DFT results

* FeCo3Ge (Cmcm): r2SCAN meta-GGA (remark: without LO-TO splitting) top zone-centre optical mode 292 cm⁻¹
* IrS4 (P2_1/c): r²SCAN+rVV10 (remark: without LO-TO splitting) top zone-centre optical mode 501 cm⁻¹
* hexagonal close-packed Lu: vdW-DF2 (remark: without LO-TO splitting) top zone-centre optical mode 116 cm⁻¹
* ordered Ga0.2Al0.8As0.2Sb0.8 (R3m), +3% (0001) biaxial strain: GGA-PBEsol (remark: without LO-TO splitting) top zone-centre optical mode 347 cm⁻¹
* InGa3P2As2 (P3m1), at 1 GPa: PET-OMAD-S (machine-learned potential) (remark: without LO-TO splitting) top zone-centre optical mode 361 cm⁻¹
* Mo8Ru (I4/mmm): GGA-PBEsol (remark: without LO-TO splitting) top zone-centre optical mode 249 cm⁻¹
* AgBiSCl2 (Cmcm): r2SCAN meta-GGA (remark: without LO-TO splitting) top zone-centre optical mode 310 cm⁻¹
* famatinite-type Cu3AsSe4: PET-MAD-S 1.6 (machine-learned potential) (remark: without LO-TO splitting) top zone-centre optical mode 220 cm⁻¹
* Ba2FeWO6 (Fm-3m): r2SCAN meta-GGA (remark: without LO-TO splitting) top zone-centre optical mode 733 cm⁻¹
* Ga3NPAs (Imm2), in the unit cell of Al3NPAs: PET-OMAD-S (machine-learned potential) (remark: without LO-TO splitting) top zone-centre optical mode 463 cm⁻¹
* Hf5Pd3 (P4/mmm): PET-OMat-S (machine-learned potential) (remark: without LO-TO splitting) top zone-centre optical mode 155 cm⁻¹
* Mg2Mn3O8 (R-3m): r²SCAN+U (remark: without LO-TO splitting) top zone-centre optical mode 696 cm⁻¹
* K2Mg(CO3)2 (R-3m): r2SCAN meta-GGA (remark: without LO-TO splitting) top zone-centre optical mode 1444 cm⁻¹
* Gd2PdAl4Si2 (I4/mmm): PET-OMat-S (machine-learned potential) (remark: without LO-TO splitting) top zone-centre optical mode 346 cm⁻¹
* MgZr2Rh (P4mm), under 1.5 GPa pressure: HISS (remark: without LO-TO splitting) top zone-centre optical mode 299 cm⁻¹
* Ta2GaSi (R3m): HSE06 hybrid DFT (remark: without LO-TO splitting) top zone-centre optical mode 446 cm⁻¹
* Ni2CuSn (Fm-3m): r2SCAN meta-GGA (remark: has imaginary modes; without LO-TO splitting) top zone-centre optical mode 228 cm⁻¹
* Sc3As2S (Immm): PET-MAD-S 1.6 (machine-learned potential) (remark: without LO-TO splitting) top zone-centre optical mode 264 cm⁻¹
* cubic perovskite SrSiO3: SG4 (remark: without LO-TO splitting) top zone-centre optical mode 622 cm⁻¹
* Ba2CaPbTe4 (P2/m): r2SCAN meta-GGA (remark: without LO-TO splitting) top zone-centre optical mode 163 cm⁻¹
* Ba2Cd4InSi3 (P-4m2): HSE06 hybrid DFT (remark: without LO-TO splitting) top zone-centre optical mode 300 cm⁻¹
* ordered Sr0.5Ca0.5PdGa (P-3m1), in the unit cell of SrCaAu2Ga2: GGA-PBEsol (remark: without LO-TO splitting) top zone-centre optical mode 213 cm⁻¹
* TaRu4Ge3 (I4/mmm): PET-OMat-S (machine-learned potential) (remark: without LO-TO splitting) top zone-centre optical mode 243 cm⁻¹
* In4P2AsSb (I-4): GFN1-xTB (tight binding) (remark: without LO-TO splitting) top zone-centre optical mode 333 cm⁻¹